DFT results

When Ag2Cl6KRh (R-3) is calculated with r²SCAN+rVV10, the electrons per atom (filled shells, K 3p) is 6.0, the band centre from the valence band top (filled shells, K 3p) is -12.65 eV, the electrons per atom (filled shells, Ag 4d) is 9.9, the band centre from the valence band top (filled shells, Ag 4d) is -1.63 eV, the electrons per atom (filled shells, Rh 4d) is 7.6 and the band centre from the valence band top (filled shells, Rh 4d) is -2.37 eV.
When CGeTa2 (R3m) is calculated with r²SCAN, the electrons per atom (filled shells, C 2p) is 3.3 and the band centre from the Fermi level (filled shells, C 2p) is -5.40 eV.
We ran r²SCAN on Ba3Pd6Al2 (Im-3m) and found that its electrons per atom (filled shells, Ba 5p) is 5.9, its band centre from the Fermi level (filled shells, Ba 5p) is -13.53 eV, its electrons per atom (filled shells, Pd 4d) is 9.5, its band centre from the Fermi level (filled shells, Pd 4d) is -2.86 eV, its electrons per atom (filled shells, Al 3p) is 2.1 and its band centre from the Fermi level (filled shells, Al 3p) is -2.87 eV.
We ran r²SCAN on Ag2Ge4La3Rh2 (Immm) and found that its electrons per atom (filled shells, La 5d) is 2.1, its band centre from the Fermi level (filled shells, La 5d) is -2.34 eV, its electrons per atom (filled shells, La 4f) is 0.2, its band centre from the Fermi level (filled shells, La 4f) is -1.89 eV, its electrons per atom (filled shells, Rh 4d) is 8.3 and its band centre from the Fermi level (filled shells, Rh 4d) is -2.97 eV.
When Ac2AgRbS4 (Cmcm) is calculated with r²SCAN+rVV10, the electrons per atom (filled shells, Rb 4p) is 6.0, the band centre from the valence band top (filled shells, Rb 4p) is -10.08 eV, the electrons per atom (filled shells, Ag 4d) is 9.8, the band centre from the valence band top (filled shells, Ag 4d) is -3.19 eV, the electrons per atom (filled shells, Ac 6d) is 1.8 and the electrons per atom (filled shells, Ac 5f) is 0.5.
When Cl5CuHgTl (C2/c) is calculated with r²SCAN+U+rVV10, the electrons per atom (filled shells, Tl 6s) is 2.0, the band centre from the valence band top (filled shells, Tl 6s) is -2.70 eV, the electrons per atom (filled shells, Tl 6p) is 0.8, the electrons per atom (filled shells, Cu 3d) is 9.3, the band centre from the valence band top (filled shells, Cu 3d) is -3.50 eV and the electrons per atom (filled shells, Hg 5d) is 10.
When La2O2Zn (I4/mmm) is calculated with r²SCAN, the electrons per atom (filled shells, La 5d) is 1.5, the band centre from the Fermi level (filled shells, La 5d) is -3.98 eV, the electrons per atom (filled shells, La 4f) is 0.2, the band centre from the Fermi level (filled shells, La 4f) is -3.72 eV, the electrons per atom (filled shells, Zn 3d) is 10 and the band centre from the Fermi level (filled shells, Zn 3d) is -7.51 eV.
We ran r²SCAN+rVV10 on Cs4Mg3Cl10 (I4/mmm) and found that its electrons per atom (filled shells, Cs 5p) is 6.0, its band centre from the valence band top (filled shells, Cs 5p) is -5.79 eV, its electrons per atom (filled shells, Cl 3p) is 5.8 and its band centre from the valence band top (filled shells, Cl 3p) is -1.22 eV.
When Al4Ru (Cm) is calculated with r²SCAN, the electrons per atom (filled shells, Ru 4d) is 7.7, the band centre from the Fermi level (filled shells, Ru 4d) is -3.16 eV, the electrons per atom (filled shells, Al 3p) is 2.1 and the band centre from the Fermi level (filled shells, Al 3p) is -4.63 eV.
We ran r²SCAN+U on La4Mn5O22Si4 (C2/m) and found that its electrons per atom (filled shells, La 5d) is 1.1, its band centre from the valence band top (filled shells, La 5d) is -4.42 eV, its electrons per atom (filled shells, La 4f) is 0.2, its band centre from the valence band top (filled shells, La 4f) is -3.41 eV, its electrons per atom (filled shells, Mn 3d) is 4.9 and its band centre from the valence band top (filled shells, Mn 3d) is -4.02 eV.
We ran r²SCAN+rVV10 on HgZr2Br4 (C2/m) and found that its electrons per atom (filled shells, Hg 5d) is 10, its band centre from the valence band top (filled shells, Hg 5d) is -5.81 eV, its electrons per atom (filled shells, Zr 4d) is 3.0, its band centre from the valence band top (filled shells, Zr 4d) is -2.44 eV, its electrons per atom (filled shells, Br 4p) is 5.3 and its band centre from the valence band top (filled shells, Br 4p) is -4.78 eV.
When Cd2Rb2SeTe2 (C2/m) is calculated with r²SCAN+rVV10, the electrons per atom (filled shells, Rb 4p) is 6.0, the band centre from the valence band top (filled shells, Rb 4p) is -10.75 eV, the electrons per atom (filled shells, Cd 4d) is 10, the band centre from the valence band top (filled shells, Cd 4d) is -8.22 eV, the electrons per atom (filled shells, Te 5s) is 1.9 and the band centre from the valence band top (filled shells, Te 5s) is -10.36 eV.